Calculated properties

Within r2SCAN meta-GGA, LiPt7 in No. 225 is found to have a ΔHf of -0.27 eV per atom.
Within r2SCAN meta-GGA, Sr3Cu2Ge3 in No. 63 is found to have an ε2 at 3 eV excluding the intraband (Drude) term of 9.1 and an ε2 at 5 eV excluding the intraband (Drude) term of 5.8.
Within r2SCAN meta-GGA, Y5Pd4Cu in P4/mmm is found to have an unscreened Drude plasma frequency ħω_p of 5.47 eV, a minimum principal-axis bare plasma energy ħω_p,min of 5.18 eV, a lowest plasmon frequency of 11.24 eV, a Q_LSP (−ε′/ε″) at 633 nm of 0.80, an absorptance averaged over the solar spectrum in the opaque limit of 39 % and a luminous transmittance T_lum for a 10 nm thin film of 51 %.
Ca2Zn2SiGe in No. 187 was studied in MS0, where its calculated energy band gap equals 0.00 eV.
wurtzite BeO in No. 186 (+6.75% shear strain between [1-100] and [11-20]) was studied in DFT-LDA, where its calculated Eg (direct) equals 7.404 eV. When unstrained BeO (P63mc) is measured, the band gap is 10.5 eV (300 K, average over anisotropy).
Within r2SCAN meta-GGA, Ca2Pd6Bi in C2/m is found to have an ε2 at 3 eV excluding the intraband (Drude) term of 9.5 and an ε2 at 5 eV excluding the intraband (Drude) term of 5.4.
Recoil-free γ-ray resonance absorption by tin-119 in Y3Rh3InSn2 in No. 38 was studied in r2SCAN meta-GGA, where its δ(Sn) relative to CaSnO3 or SnO2 equals 1.70 mm/s, its quadrupole splitting (QS) at the Sn site equals 0.43 mm/s, its EFG tensor eigenvalue Vzz for Sn equals -4.91 ×10²¹ V/m² and its η of the EFG at Sn equals 0.65.
Within HSE06 + SOC, free holes in CsBe2(BO3)F2 in No. 155 is found to have a S (900 K, doping 1e+18 cm⁻³) of 817 μV/K, a S (900 K, doping 1e+19 cm⁻³) of 619 μV/K, a S (900 K, doping 1e+20 cm⁻³) of 420 μV/K and a S (900 K, doping 1e+21 cm⁻³) of 224 μV/K.